r2SCAN+rVV10 predicts that Hf₂Se₆Sn (C2/m, monoclinic) has a mean distance between the hafnium site and the 6 closest atoms of 2.675 Å.